We ran optB88-vdW on Hf$_{3}$Se$_{2}$Te$_{4}$ (P$\bar{3}$m1) and found that its unit cell volume is 266.5 Å³, its number of formula units Z is 1 and its volume per atom is 29.61 Å³.

We ran DFT-r2SCAN on Cd2NbSbO7 (Ima2) and found that its unit cell volume (44 atoms) is 556.2 Å³.